Simulation summary

compound	symmetry	system	method	remark	result
rhombohedral KLuS₂(101̄4) on a tetragonal Rb₂HgO₂(001) substrate	-	-	r²SCAN+rVV10	-	work of separation W_sep 0.51 J m-2; shortest distance across the interface 2.31 Å; interfacial dipole shift 4.08 eV
(102) DyAsTe surface	Pnma	top layer As, then Te	DFT-r2SCAN	4f levels left out	calculated surface band gap 0.00 eV
Sc4MgRu3	P4/mmm	-	DFT-r2SCAN	-	Sc 3d electron count per atom (filled states) 1.9; scandium 3d band centre (filled states only, Fermi level at zero) -1.85 eV; Ru 4d electron count per atom (filled states) 7.6; ruthenium 4d band centre (filled states only, Fermi level at zero) -1.88 eV
MgZnS₂	Pmn2₁	-	r²SCAN shifted to the HSE06 gap	-	refractive index n along [100] at λ = 589 nm 2.19; real part of the refractive index for E ∥ b at 589 nm 2.18; nc(589 nm) 2.20
stibnite Sb₂S₃	-	Sn on the Sb site (SnSb), 4c site at fractional coordinates (0.35, 0.25, 0.97), growth optimized for forming this defect	r²SCAN+rVV10 with HSE06 band edges	further charges may be stable	E_form at the VBM (q = +1) -0.05 eV; E_form at the VBM (q = 0) 0.69 eV; E_form at the VBM (q = -1) 1.24 eV
InGaAl₂P₄	I4̄	-	DFT-r2SCAN	-	calculated Eg 2.0 eV
HfS₃	Cmcm	-	r²SCAN+rVV10	-	in-plane electron effective mass 0.45 m0; me* (DOS) 1.0 m0; NC (300 K) 2.7e+19 per cm³; energy of the next conduction band above the lowest one 0.65 eV; hole mass 1.3 m0; in-plane effective mass of holes 0.93 m0
AgPdF₄	I4/mcm	-	DFT-HSE06	-	maximum magnitude of the atomic-sphere moment μ(Pd) 0.61 μ_B